DFT results

With HSE06, we obtain for Na2TlPuF6 in R3, rhombohedral a calculated E_gap of 3.8 eV.

With vdW-DF-cx, we obtain for InGa2B2P5 in R3m, rhombohedral (remark: doubtful: the gap is so narrow that the bands may be crossed or inverted) a calculated E_gap of 0.1 eV.

With HSE06, we obtain for YFe2In in Pmma, orthorhombic a calculated E_gap of 0.0 eV.

Calculations on CrTeI in P3m1, trigonal with r2SCAN+rVV10 yield a calculated E_gap of 0.6 eV.

With HSE06, we obtain for Rh2Au in P-3m1, trigonal a calculated E_gap of 0.0 eV.

Calculations on CaMo2O5(SeO3)2 in P-1, triclinic with HSE06 yield a calculated E_gap of 3.7 eV.

With HSE06, we obtain for LiGdCu8Mg2Si4Te4Se12 in Pm, monoclinic a calculated E_gap of 1.8 eV.

Calculations on InB2 in P6/mmm, hexagonal with PBEsol yield a calculated E_gap of 0.0 eV.